[optB86b-vdW] PtCoO2 delafossite: conventional cell volume (hexagonal axes, Z = 3) = 123.9 Å³
[DFT-r2SCAN] Pt3ZnGa2 [P6/mmm]: conventional cell volume = 104.8 Å³, number of formula units Z = 1, volume per atom = 17.47 Å³
[DFT-PBEsol] Pb3GeSn2 [Imm2]: conventional cell volume = 426.1 Å³, number of atoms in the cell = 12
[MACE-MPA-0 (machine-learned potential)] LaBiRu2O6 [R32]: conventional cell volume (hexagonal axes, Z = 3) = 376.4 Å³
[r2SCAN+D3(BJ)] Bi2Sb4SeTe8 [Cm]: conventional cell volume = 987.2 Å³, number of formula units Z = 2, volume per atom = 32.91 Å³
[DFT-PBEsol] CaZnSb2 [I4/mmm]: conventional cell volume (16 atoms) = 393.1 Å³
[DFT-r2SCAN] Ba8MgAg2 [Cm]: conventional cell volume (22 atoms) = 1077 Å³
[DFT-PBEsol] Y4P2TeSe [C2/m]: conventional cell volume = 765.6 Å³, number of formula units Z = 4, volume per atom = 23.92 Å³
[SevenNet-l3i5 (machine-learned potential)] Pb5SnS5Te [P3m1]: conventional cell volume = 348.7 Å³, number of formula units Z = 1, volume per atom = 29.06 Å³
[DFT-HSE06] GaSn3C3N [Pm]: conventional cell volume (Z = 1) = 118.4 Å³, volume per atom = 14.81 Å³
[r2SCAN+rVV10] KCe2S4 [Pnma]: conventional cell volume = 746.8 Å³, number of formula units Z = 4, volume per atom = 26.67 Å³
[r2SCAN+D4] HfMoO4(TeO3) [P3m1]: conventional cell volume = 144.8 Å³, number of atoms in the cell = 10, volume per atom = 14.48 Å³
[DFT-r2SCAN] SrCd2Al3 [P6/mmm]: conventional cell volume = 134.7 Å³, number of atoms in the cell = 6
[rigid-ion Morse (force field)] Zr2GeSiO8 [P3]: conventional cell volume (12 atoms) = 304.7 Å³
[DFT-PBEsol] ordered Mg0.5Zn0.5Se [P3m1]: conventional cell volume (4 atoms) = 97.03 Å³
[DFT-PBE] CsTaS3 [Cmc2_1]: conventional cell volume (Z = 4) = 599.6 Å³
[r2SCAN+rVV10] ScOs2Sb [Fm-3m]: conventional cell volume (16 atoms) = 257.1 Å³
[PBE+D3(BJ)] silver tetrachlorogallate [C2/m]: conventional cell volume = 275.1 Å³, number of atoms in the cell = 12
[DFT-PBE] fcc tantalum: conventional cell volume = 75.03 Å³, number of atoms in the cell = 4
[HISS] La3Pt2N3P2 [I4/mmm]: conventional cell volume (Z = 2) = 337.2 Å³
[DFT-r2SCAN] CoNi [P4/nmm]: conventional cell volume (Z = 2) = 42.48 Å³, volume per atom = 10.62 Å³
[rev-vdW-DF2] GeMgSeTe [P-6m2]: conventional cell volume (Z = 2) = 272.8 Å³, volume per atom = 34.10 Å³
[PBEsol+D3] CsRbS3 [Cmc2_1]: conventional cell volume (20 atoms) = 582.2 Å³
[DFT-r2SCAN] Pt5Pd2Zn [I4/mmm]: conventional cell volume = 239.3 Å³, number of formula units Z = 2, volume per atom = 14.96 Å³
[PBE0] La23RuO24(O2)12 [Pm]: conventional cell volume (Z = 1) = 1108 Å³
[vdW-DF-C09] AlTe [Fmm2]: conventional cell volume (16 atoms) = 496.8 Å³
[DFT-r2SCAN] Mn3Os4Si [Im-3m]: conventional cell volume (16 atoms) = 210.7 Å³
[PET-MAD-S 1.6 (machine-learned potential)] HfSi [Cmcm]: conventional cell volume = 135.3 Å³, number of formula units Z = 4, volume per atom = 16.91 Å³
[DFT (LDA)] HfNi3 [Pm-3m]: conventional cell volume = 47.70 Å³, number of atoms in the cell = 4
[DFT-PBEsol] Li2SiSO6 [R3]: conventional cell volume (hexagonal axes) = 252.2 Å³, number of atoms in the cell = 30, volume per atom = 8.405 Å³
[DFT-PBEsol] CaMgAsH [P4/nmm]: conventional cell volume = 142.4 Å³, number of atoms in the cell = 8
[TM] ScInCdSe3 [Cmcm]: conventional cell volume (Z = 4) = 594.7 Å³